DFT results

DFT (r2SCAN) predicts that Tl3Cr2VSe6 (space group C2/m) has a volume per atom of 23.6 Å3/atom.
DFT (r2SCAN) predicts that La2V2Ge3 (space group Cmmm) has a volume per atom of 21.8 Å3/atom.
r2SCAN+rVV10 predicts that La4AsP2Se (space group P2/m) has a volume per atom of 28.2 Å3/atom.
DFT (r2SCAN) predicts that RhIrP (space group Fm-3m) has a volume per atom of 14.1 Å3/atom.
DFT (r2SCAN) gives CrAu3 (space group Pm-3m) a volume per atom of 17.1 Å3/atom.
DFT (r2SCAN) predicts that Ta5Nb2 (space group P6/mmm) has a volume per atom of 18.8 Å3/atom.
SevenNet-0 (machine-learned potential) predicts that ordered HfTiHgAl0.5Ga0.5 (space group Pmm2) has a volume per atom of 18.4 Å3/atom.
r2SCAN+rVV10 gives InBi3 (space group R-3m) a volume per atom of 32.5 Å3/atom.